- orthorhombic Cs2LaReN4 (space group Pmn21): DFT (r2SCAN) total spin moment 0.00 μB/formula unit
- triclinic Cd2CuP2O8 (space group P-1): DFT (LDA) total spin moment 0.00 μB/formula unit